Compound; Space group; Case; Method; Remark; Result; measured
Na2ZrGeO5; P21/c; -; DFT-r2SCAN; -; "average Bader charge of Na 0.88 e; average Bader charge of Zr 2.70 e; average Bader charge of Ge 2.45 e; average Bader charge of O -1.38 e"; -
monoclinic TiO (001) contact on hexagonal GaN (11-20); -; -; r²SCAN+rVV10 with HSE06 band edges; this method failed a lab check: a barrier's change between two metals on one substrate; "electron injection barrier 0.538 eV; hole injection barrier 2.66 eV"; -
zinc-blende GaSb; F-43m; -; PET-OMAD-S (machine-learned potential); -; "Vickers hardness (empirical model) 3.973 GPa; polycrystalline longitudinal elastic wave velocity vl 3.861 km/s; isotropic aggregate VS 2.172 km/s; θD^el 235.5 K"; hardness 450 kgf/mm² (zincblende), longitudinal speed of sound 4.3 km/s, transverse speed of sound 2.52 km/s, Debye temperature 266 K (zincblende, 300 K)
monoclinic Ba2O4V; P21/c; at 300 K; r²SCAN+U; -; volumetric heat capacity at constant volume 2.00 MJ/(m³ K); -
wurtzite GaN; -; defect pair of F on the N site and O on the N site (FN–ON); DFT-r2SCAN; -; "metastable triple donor level (+3/+2) above Ev 1.60 eV; metastable double donor level (+2/+1) above Ev 1.30 eV"; -
monoclinic GaRh5Y6; C2/m; neutral C interstitial (C_i), 24-atom cell; DFT-HSE06; -; density of states within about 0.4 eV of the Fermi energy 0.398 states/eV per atom; -
monoclinic GaPdY2; P21/m; -; DFT-r2SCAN; -; "spectral width of the hyperbolic regime 0.00 eV; mean imaginary dielectric constant ε₂ due to interband transitions at wavelengths of 800 to 2500 nm 40"; -
monoclinic CaO6V2; C2/m; vanadium-on-Ca antisite; DD-RSH-CAM; further charges may be stable; "triple donor level (+3/+2) below Ec 5.86 eV; double donor level (+2/+1) above Ev 2.56 eV; double donor level (+2/+1) below Ec 3.85 eV"; -
Ba16CrV7F48; P-1; -; r²SCAN+U; -; cell volume per atom 17.1 A^3/atom; -
monoclinic Cl9CsHf2; P2/c; -; r²SCAN+rVV10; -; "theoretical minimum direct band gap 4.38 eV; theoretical Eg (with SOC) 4.27 eV"; -
orthorhombic CuMgP; Pnma; P self-interstitial (P_i); DFT-HSE06; -; "acceptor level (0/-1) above Ev 0.01 eV; acceptor level (0/-1) below Ec 0.48 eV"; -
orthorhombic PRu5Ta2; Pbam; -; DFT-r2SCAN; -; "Ta 5d partial density of states at the Fermi level per eV per Ta atom 0.15; Ru 4d partial density of states at the Fermi level per eV per Ru atom 0.40; P 3p partial density of states at the Fermi level per eV per P atom 0.059"; -
monoclinic Al5CuTe8; C2; -; r²SCAN+rVV10; -; "stiffness matrix element C11 73.6 GPa; stiffness matrix element C12 29.0 GPa; stiffness matrix element C13 11.1 GPa; stiffness matrix element C22 57.0 GPa; stiffness matrix element C23 28.7 GPa; stiffness matrix element C33 73.1 GPa"; -
monoclinic CuI6Ru; C2/m; -; r²SCAN+U+rVV10; -; "plasma frequency 1.36 eV; rms band velocity at the Fermi level 1.81 ×10⁵ m/s; resistivity–mean free path product (ρλ) 52.7 ×10⁻¹⁶ Ω m²; minimum unscreened plasma frequency 0.94 eV; ωp,max 1.87 eV; ρλ product along the best axis 29.8 ×10⁻¹⁶ Ω m²"; -
tetragonal GaGe4IrRe2; P-4n2; temperature: 300; DFT-r2SCAN; -; "κL along the highest-κ direction at room temperature (r2SCAN, BTE) 2.14 W/mK; isotopically pure average lattice thermal conductivity at room temperature (r2SCAN, BTE) 2.00 W/mK; four-phonon contribution to the total scattering rate of heat-carrying phonons at room temperature (BTE, r2SCAN) 6.5 %; phonon mean free path at 50% cumulative lattice thermal conductivity at room temperature (BTE, r2SCAN) 25.2 nm; lattice thermal conductivity along the a axis at room temperature from the Boltzmann transport equation with r2SCAN 2.14 W/mK; r2SCAN lattice thermal conductivity κL in the b direction at room temperature from the phonon Boltzmann equation 2.14 W/mK"; -
monoclinic Al3GaN4; Cm; XPS Ga 2p signal, reference: gallium, in space group 64; DFT-r2SCAN; -; "VBM-referenced binding energy (BE) 1115.26 eV; XPS chemical shift -1.14 eV; core-level shift in the initial-state approximation -2.75 eV; final-state part of the XPS binding energy shift 1.61 eV"; -
cubic Ca3Ga4Ni4; I-43m; -; DFT-r2SCAN; -; formation enthalpy -0.51 eV per atom; -
melt-quenched amorphous Ge16As11Se73; -; -; r²SCAN+rVV10; a learned potential made the glass; mass density (ρ) 4.28 g/cm3; -
ZrTi2TaN4; P2/m; -; DFT-r2SCAN; -; N(EF) 0.41 per eV per atom; -
triclinic PtC10N2H8Cl4; P-1; -; r²SCAN+rVV10; -; "stiffness matrix element C11 23.4 GPa; stiffness matrix element C12 13.2 GPa; stiffness matrix element C13 10.8 GPa; stiffness matrix element C22 24.8 GPa; stiffness matrix element C23 9.4 GPa; stiffness matrix element C33 19.5 GPa"; -
monoclinic Cu3O5W; C2/m; -; r²SCAN+U; -; cell volume per atom 12.9 A^3/atom; -
orthorhombic AgAlInZr; Pmmm; on the lattice of ZrZnInAl; DFT-HSE06; -; theoretical energy gap 0.00 eV; -
tetragonal Ga4Sb2SnTe; I-42m; -; DFT-PBEsol; -; cell volume per atom 29.1 A^3/atom; -
Co2RuIr2; P-3m1; 99Ru Mössbauer spectrum; DFT-r2SCAN; -; "ruthenium isomer shift referenced to metallic ruthenium -0.07 mm/s; nuclear quadrupole coupling constant of ruthenium 0.04 mm/s; principal EFG component Vzz at the Ru site 0.58 ×10²¹ V/m²; ηQ(Ru) 0.00"; -
hexagonal AsC2Nb4Sb; P-6m2; -; DFT-r2SCAN; -; cell volume per atom 15.2 A^3/atom; -
orthorhombic Cu2SrZn5; Immm; -; DFT-r2SCAN; -; "volume-normalised absorption cross-section of a small spherical particle in water over 400–700 nm 19 μm²/μm³; volume-normalised absorption cross-section of a small spherical particle in water over 700–1350 nm 2.2 μm²/μm³"; -
amorphous Ge20S80; -; -; DFT-HSE06; a learned potential made the glass; theoretical bandgap energy with band tails omitted 3.224 eV; -
monoclinic ClEuHfO3; C2/m; -; DFT-r2SCAN; -; average electron effective mass 7.80 m_e; -
hexagonal AsInN2Zr4; P-6m2; -; DFT-r2SCAN; -; "interband ε2 at 3 eV 13; interband ε2 at 5 eV 7.5"; -
orthorhombic Ca5Pt; Pnma; -; DFT-r2SCAN; -; N(EF) 0.77 per eV per atom; -
trigonal FeS6Ti3; P-31c; -; DFT-r2SCAN; -; magnetic moment per atom 0.00 μB per atom; FeS6Ti3 (phase not stated): saturation moment per atom 0.21 μB (saturation moment, per intercalated metal atom)
monoclinic C6H3Ag2ClO4S; P21/c; -; r²SCAN+rVV10; -; "energy above the hull (EAH) 324 meV atom⁻¹; cohesive energy of the solid 4.79 eV per atom; calculated density 3.43 g/cm3"; -